Cd2SeTe (I-42d)
functional: bond-order (force field)
cell volume: 490.1 Å³
number of formula units Z: 4

BeCu12Hg5S6Se18Sn6 (P1)
functional: HSEsol
conventional cell volume (48 atoms): 1088 Å³
volume per atom: 22.67 Å³

LiNi2O4 (Imma)
functional: HSE06
unit-cell volume (Z = 4): 255.4 Å³

Pd3Sb4Sr2 (P-4m2)
functional: r2SCAN
volume of the conventional unit cell (9 atoms): 231.0 Å³
volume per atom: 25.67 Å³